Calculated properties

According to r2SCAN with spin–orbit coupling, p-type transport in Ca$_2$BaSi$_3$O$_9$ (P$\bar{1}$) has a Seebeck coefficient at 600 K (doping 1e+18 per cm³) of 740 μV/K, a Seebeck coefficient at 600 K (doping 1e+19 per cm³) of 542 μV/K, a Seebeck coefficient at 600 K (doping 1e+20 per cm³) of 342 μV/K and a Seebeck coefficient at 600 K (doping 1e+21 per cm³) of 128 μV/K.
According to HSE06 with spin–orbit coupling, p-type transport in BiSnSr$_2$P (P2$_1$/m) has a Seebeck coefficient at 600 K (doping 1e+18 per cm³) of 128 μV/K, a Seebeck coefficient at 600 K (doping 1e+19 per cm³) of 355 μV/K, a Seebeck coefficient at 600 K (doping 1e+20 per cm³) of 194 μV/K and a Seebeck coefficient at 600 K (doping 1e+21 per cm³) of 58 μV/K.
At the r2SCAN with spin–orbit coupling level, p-type transport in WH (P6$_3$/mmc) (remark: The undoped crystal's own electrons and holes change the coefficient by 10 μV/K or more up to 10²¹ per cm³ at 300 K, up to 10²¹ at 600 K and up to 10²¹ at 900 K, and the second set's often at heavier doping and lower temperature too. Those values hang on the overlap, and on giving electrons and holes the same relaxation time. r2SCAN can close a real gap) shows a Seebeck coefficient at 600 K (doping 1e+18 per cm³) of 2 μV/K, a Seebeck coefficient at 600 K (doping 1e+19 per cm³) of 2 μV/K, a Seebeck coefficient at 600 K (doping 1e+20 per cm³) of 2 μV/K and a Seebeck coefficient at 600 K (doping 1e+21 per cm³) of 5 μV/K.
At the r2SCAN with spin–orbit coupling level, holes in CoGeS (P21/c) (remark: The undoped crystal's own electrons and holes change the coefficient by 10 μV/K or more up to 10¹⁸ per cm³ at 300 K, up to 10²⁰ at 600 K and up to 10²⁰ at 900 K, and the second set's often at heavier doping and lower temperature too. Those values hang on the gap, and on giving electrons and holes the same relaxation time. r2SCAN usually makes a gap too narrow. HSE06 gives these bands a gap of 0.39 eV) shows a Seebeck coefficient at 600 K (doping 1e+18 per cm³) of 151 μV/K, a Seebeck coefficient at 600 K (doping 1e+19 per cm³) of 174 μV/K, a Seebeck coefficient at 600 K (doping 1e+20 per cm³) of 222 μV/K and a Seebeck coefficient at 600 K (doping 1e+21 per cm³) of 97 μV/K.
At the r2SCAN with spin–orbit coupling level, electron carriers in AuAgTeSe$_3$ (P2$_1$/m) (remark: The undoped crystal's own electrons and holes change the coefficient by 10 μV/K or more up to 10¹⁹ per cm³ at 300 K, up to 10²⁰ at 600 K and up to 10²⁰ at 900 K, and the second set's often at heavier doping and lower temperature too. Those values, of which some even have their sign reversed, hang on the overlap, and on giving electrons and holes the same relaxation time. r2SCAN can close a real gap. HSE06 gives these bands a gap of 0.28 eV) shows a Seebeck coefficient at 600 K (doping 1e+18 per cm³) of 10 μV/K, a Seebeck coefficient at 600 K (doping 1e+19 per cm³) of -13 μV/K, a Seebeck coefficient at 600 K (doping 1e+20 per cm³) of -125 μV/K and a Seebeck coefficient at 600 K (doping 1e+21 per cm³) of -72 μV/K.
At the HSE06 with spin–orbit coupling level, p-type transport in SnO (Cmce) shows a Seebeck coefficient at 600 K (doping 1e+18 per cm³) of 684 μV/K, a Seebeck coefficient at 600 K (doping 1e+19 per cm³) of 486 μV/K, a Seebeck coefficient at 600 K (doping 1e+20 per cm³) of 292 μV/K and a Seebeck coefficient at 600 K (doping 1e+21 per cm³) of 126 μV/K.
According to HSE06 with spin–orbit coupling, electrons in Ba2SrBi2 (Cmc21) has a Seebeck coefficient at 600 K (doping 1e+18 per cm³) of -477 μV/K, a Seebeck coefficient at 600 K (doping 1e+19 per cm³) of -284 μV/K, a Seebeck coefficient at 600 K (doping 1e+20 per cm³) of -118 μV/K and a Seebeck coefficient at 600 K (doping 1e+21 per cm³) of -46 μV/K.
At the HSE06 with spin–orbit coupling level, p-type transport in antiperovskite SnSr$_3$O shows a Seebeck coefficient at 600 K (doping 1e+18 per cm³) of 12 μV/K, a Seebeck coefficient at 600 K (doping 1e+19 per cm³) of 101 μV/K and a Seebeck coefficient at 600 K (doping 1e+20 per cm³) of 76 μV/K.
According to r2SCAN with spin–orbit coupling, electrons in ZrCu2TeSeS (No. 12) (remark: The undoped crystal's own electrons and holes change the coefficient by 10 μV/K or more up to 10¹⁸ per cm³ at 300 K, up to 10¹⁹ at 600 K and up to 10²⁰ at 900 K, and the second set's often at heavier doping and lower temperature too. Those values, of which some even have their sign reversed, hang on the gap, and on giving electrons and holes the same relaxation time. r2SCAN usually makes a gap too narrow. HSE06 gives these bands a gap of 0.70 eV) has a Seebeck coefficient at 600 K (doping 1e+18 per cm³) of 116 μV/K, a Seebeck coefficient at 600 K (doping 1e+19 per cm³) of -221 μV/K, a Seebeck coefficient at 600 K (doping 1e+20 per cm³) of -202 μV/K and a Seebeck coefficient at 600 K (doping 1e+21 per cm³) of -46 μV/K.
At the r2SCAN with spin–orbit coupling level, p-type transport in Sc$_2$ZnSe$_4$ (Fd$\bar{3}$m) (remark: The undoped crystal's own electrons and holes change the coefficient by 10 μV/K or more up to 10¹⁸ per cm³ at 600 K and up to 10¹⁹ at 900 K, and the second set's often at heavier doping and lower temperature too. Those values, of which some even have their sign reversed, hang on the gap, and on giving electrons and holes the same relaxation time. r2SCAN usually makes a gap too narrow. HSE06 gives these bands a gap of 0.85 eV) shows a Seebeck coefficient at 600 K (doping 1e+18 per cm³) of 206 μV/K, a Seebeck coefficient at 600 K (doping 1e+19 per cm³) of 362 μV/K, a Seebeck coefficient at 600 K (doping 1e+20 per cm³) of 185 μV/K and a Seebeck coefficient at 600 K (doping 1e+21 per cm³) of 67 μV/K.
At the r2SCAN with spin–orbit coupling level, p-type transport in hydroxylborite (Mg$_3$BO$_6$H$_3$) (remark: The holes are so heavy that they may hop rather than move in bands, which the calculation assumes) shows a Seebeck coefficient at 600 K (doping 1e+18 per cm³) of 906 μV/K, a Seebeck coefficient at 600 K (doping 1e+19 per cm³) of 708 μV/K, a Seebeck coefficient at 600 K (doping 1e+20 per cm³) of 510 μV/K and a Seebeck coefficient at 600 K (doping 1e+21 per cm³) of 309 μV/K.
According to DFT-HSE06, electron carriers in NaCl-type DyP has a Seebeck coefficient at 600 K (doping 1e+18 per cm³) of -10 μV/K, a Seebeck coefficient at 600 K (doping 1e+19 per cm³) of -10 μV/K, a Seebeck coefficient at 600 K (doping 1e+20 per cm³) of -13 μV/K and a Seebeck coefficient at 600 K (doping 1e+21 per cm³) of -29 μV/K.
At the HSE06 with spin–orbit coupling level, p-type transport in Ag$_2$GeS$_3$ (Cc) shows a Seebeck coefficient at 600 K (doping 1e+18 per cm³) of 715 μV/K, a Seebeck coefficient at 600 K (doping 1e+19 per cm³) of 517 μV/K, a Seebeck coefficient at 600 K (doping 1e+20 per cm³) of 322 μV/K and a Seebeck coefficient at 600 K (doping 1e+21 per cm³) of 141 μV/K.
At the r2SCAN with spin–orbit coupling level, electron carriers in C$_6$H$_4$CuN$_5$ (P$\bar{1}$) (remark: The electrons are so heavy that they may hop rather than move in bands, which the calculation assumes) shows a Seebeck coefficient at 600 K (doping 1e+18 per cm³) of -769 μV/K, a Seebeck coefficient at 600 K (doping 1e+19 per cm³) of -571 μV/K, a Seebeck coefficient at 600 K (doping 1e+20 per cm³) of -372 μV/K and a Seebeck coefficient at 600 K (doping 1e+21 per cm³) of -173 μV/K.
According to r2SCAN with spin–orbit coupling, electrons in PrP (Fm-3m) (remark: The undoped crystal's own electrons and holes change the coefficient by 10 μV/K or more up to 10²⁰ per cm³ at 300 K, up to 10²⁰ at 600 K and up to 10²⁰ at 900 K, and the second set's often at heavier doping and lower temperature too. Those values hang on the overlap, and on giving electrons and holes the same relaxation time. r2SCAN can close a real gap. In the DFT code and without spin-orbit coupling, HSE06 gives these bands no gap) has a Seebeck coefficient at 600 K (doping 1e+18 per cm³) of -8 μV/K, a Seebeck coefficient at 600 K (doping 1e+19 per cm³) of -9 μV/K, a Seebeck coefficient at 600 K (doping 1e+20 per cm³) of -15 μV/K and a Seebeck coefficient at 600 K (doping 1e+21 per cm³) of -35 μV/K.
According to r2SCAN with spin–orbit coupling, electron carriers in SnLi$_2$TeO$_6$ (Pnn2) has a Seebeck coefficient at 600 K (doping 1e+18 per cm³) of -483 μV/K, a Seebeck coefficient at 600 K (doping 1e+19 per cm³) of -288 μV/K and a Seebeck coefficient at 600 K (doping 1e+20 per cm³) of -117 μV/K.
According to HSE06 with spin–orbit coupling, electrons in KPO3NH3 (P21/c) has a Seebeck coefficient at 600 K (doping 1e+18 per cm³) of -508 μV/K, a Seebeck coefficient at 600 K (doping 1e+19 per cm³) of -312 μV/K and a Seebeck coefficient at 600 K (doping 1e+20 per cm³) of -135 μV/K.
At the HSE06 with spin–orbit coupling level, p-type transport in irarsite (IrAsS) (P2$_1$3) shows a Seebeck coefficient at 600 K (doping 1e+18 per cm³) of 668 μV/K, a Seebeck coefficient at 600 K (doping 1e+19 per cm³) of 471 μV/K, a Seebeck coefficient at 600 K (doping 1e+20 per cm³) of 278 μV/K and a Seebeck coefficient at 600 K (doping 1e+21 per cm³) of 128 μV/K.
At the HSE06 with spin–orbit coupling level, holes in BaHfOS2 (P4/mmm) shows a Seebeck coefficient at 600 K (doping 1e+18 per cm³) of 630 μV/K, a Seebeck coefficient at 600 K (doping 1e+19 per cm³) of 435 μV/K and a Seebeck coefficient at 600 K (doping 1e+21 per cm³) of 138 μV/K.
According to HSE06 with spin–orbit coupling, p-type transport in SnAg$_2$BaSe$_2$S$_2$ (C2) has a Seebeck coefficient at 600 K (doping 1e+18 per cm³) of 477 μV/K, a Seebeck coefficient at 600 K (doping 1e+19 per cm³) of 282 μV/K and a Seebeck coefficient at 600 K (doping 1e+20 per cm³) of 114 μV/K.
At the HSE06 with spin–orbit coupling level, p-type transport in PbBaF$_6$ (R$\bar{3}$) (remark: The holes are so heavy that they may hop rather than move in bands, which the calculation assumes) shows a Seebeck coefficient at 600 K (doping 1e+18 per cm³) of 868 μV/K, a Seebeck coefficient at 600 K (doping 1e+19 per cm³) of 669 μV/K, a Seebeck coefficient at 600 K (doping 1e+20 per cm³) of 471 μV/K and a Seebeck coefficient at 600 K (doping 1e+21 per cm³) of 274 μV/K.
At the HSE06 with spin–orbit coupling level, electron carriers in In$_2$CaAs$_2$ (R$\bar{3}$m) shows a Seebeck coefficient at 600 K (doping 1e+18 per cm³) of -317 μV/K, a Seebeck coefficient at 600 K (doping 1e+19 per cm³) of -196 μV/K and a Seebeck coefficient at 600 K (doping 1e+20 per cm³) of -113 μV/K.
According to r2SCAN with spin–orbit coupling, p-type transport in Ga$_2$Mg$_2$CaN$_4$ (Cm) has a Seebeck coefficient at 600 K (doping 1e+18 per cm³) of 807 μV/K, a Seebeck coefficient at 600 K (doping 1e+19 per cm³) of 608 μV/K, a Seebeck coefficient at 600 K (doping 1e+20 per cm³) of 410 μV/K and a Seebeck coefficient at 600 K (doping 1e+21 per cm³) of 214 μV/K.
According to HSE06 with spin–orbit coupling, electron carriers in MgSr$_2$AsP (Cmc2$_1$) has a Seebeck coefficient at 600 K (doping 1e+18 per cm³) of -504 μV/K, a Seebeck coefficient at 600 K (doping 1e+19 per cm³) of -310 μV/K, a Seebeck coefficient at 600 K (doping 1e+20 per cm³) of -143 μV/K and a Seebeck coefficient at 600 K (doping 1e+21 per cm³) of -63 μV/K.
According to HSE06 with spin–orbit coupling, electron carriers in Bi$_2$TeSe$_2$ (R3m) has a Seebeck coefficient at 600 K (doping 1e+19 per cm³) of -128 μV/K and a Seebeck coefficient at 600 K (doping 1e+20 per cm³) of -81 μV/K.
According to HSE06 with spin–orbit coupling, p-type transport in Sn$_2$MgLa (I$\bar{4}$2m) has a Seebeck coefficient at 600 K (doping 1e+18 per cm³) of 4 μV/K, a Seebeck coefficient at 600 K (doping 1e+19 per cm³) of 4 μV/K, a Seebeck coefficient at 600 K (doping 1e+20 per cm³) of 6 μV/K and a Seebeck coefficient at 600 K (doping 1e+21 per cm³) of 23 μV/K.
According to HSE06 with spin–orbit coupling, p-type transport in In$_2$Te$_2$S (Imm2) has a Seebeck coefficient at 600 K (doping 1e+18 per cm³) of 544 μV/K, a Seebeck coefficient at 600 K (doping 1e+19 per cm³) of 351 μV/K, a Seebeck coefficient at 600 K (doping 1e+20 per cm³) of 192 μV/K and a Seebeck coefficient at 600 K (doping 1e+21 per cm³) of 95 μV/K.
According to r2SCAN with spin–orbit coupling, holes in MgTiRhAl (F-43m) (remark: The undoped crystal's own electrons and holes change the coefficient by 10 μV/K or more up to 10¹⁸ per cm³ at 600 K and up to 10¹⁹ at 900 K, and the second set's often at heavier doping and lower temperature too. Those values hang on the gap, and on giving electrons and holes the same relaxation time. HSE06 gives these bands a gap of 1.11 eV) has a Seebeck coefficient at 600 K (doping 1e+18 per cm³) of 792 μV/K, a Seebeck coefficient at 600 K (doping 1e+19 per cm³) of 654 μV/K, a Seebeck coefficient at 600 K (doping 1e+20 per cm³) of 456 μV/K and a Seebeck coefficient at 600 K (doping 1e+21 per cm³) of 260 μV/K.
According to HSE06 with spin–orbit coupling, electrons in AgIn3Se5 (P1) has a Seebeck coefficient at 600 K (doping 1e+18 per cm³) of -330 μV/K, a Seebeck coefficient at 600 K (doping 1e+19 per cm³) of -152 μV/K and a Seebeck coefficient at 600 K (doping 1e+20 per cm³) of -48 μV/K.
At the r2SCAN with spin–orbit coupling level, p-type transport in Mo$_2$Er$_2$C$_3$ (C2/m) (remark: The undoped crystal's own electrons and holes change the coefficient by 10 μV/K or more up to 10²¹ per cm³ at 300 K, up to 10²¹ at 600 K and up to 10²¹ at 900 K, and the second set's often at heavier doping and lower temperature too. Those values, of which some even have their sign reversed, hang on the overlap, and on giving electrons and holes the same relaxation time. r2SCAN can close a real gap) shows a Seebeck coefficient at 600 K (doping 1e+18 per cm³) of -15 μV/K, a Seebeck coefficient at 600 K (doping 1e+19 per cm³) of -15 μV/K, a Seebeck coefficient at 600 K (doping 1e+20 per cm³) of -14 μV/K and a Seebeck coefficient at 600 K (doping 1e+21 per cm³) of -7 μV/K.
According to r2SCAN with spin–orbit coupling, electron carriers in ordered Sr$_{0.5}$Ca$_{1.5}$Si (Pmc2$_1$) (remark: The undoped crystal's own electrons and holes change the coefficient by 10 μV/K or more up to 10¹⁹ per cm³ at 900 K, and the second set's often at heavier doping and lower temperature too. Those values hang on the gap, and on giving electrons and holes the same relaxation time. r2SCAN usually makes a gap too narrow. HSE06 gives these bands a gap of 0.81 eV) has a Seebeck coefficient at 600 K (doping 1e+18 per cm³) of -463 μV/K, a Seebeck coefficient at 600 K (doping 1e+19 per cm³) of -277 μV/K, a Seebeck coefficient at 600 K (doping 1e+20 per cm³) of -132 μV/K and a Seebeck coefficient at 600 K (doping 1e+21 per cm³) of -78 μV/K.
At the r2SCAN with spin–orbit coupling level, electrons in BaAu2GeSe2S2 (C2) (remark: The undoped crystal's own electrons and holes change the coefficient by 10 μV/K or more up to 10¹⁸ per cm³ at 900 K, and the second set's often at heavier doping and lower temperature too. Those values hang on the gap, and on giving electrons and holes the same relaxation time. r2SCAN usually makes a gap too narrow. HSE06 gives these bands a gap of 1.38 eV) shows a Seebeck coefficient at 600 K (doping 1e+18 per cm³) of -534 μV/K, a Seebeck coefficient at 600 K (doping 1e+19 per cm³) of -337 μV/K, a Seebeck coefficient at 600 K (doping 1e+20 per cm³) of -156 μV/K and a Seebeck coefficient at 600 K (doping 1e+21 per cm³) of -62 μV/K.